Calculated properties

We ran anisotropic Eliashberg theory in r2SCAN on Cs1 Nb6 S8 (P-6) and found that its superconducting transition temperature from anisotropic Eliashberg theory with the r2SCAN functional is 1.1 K.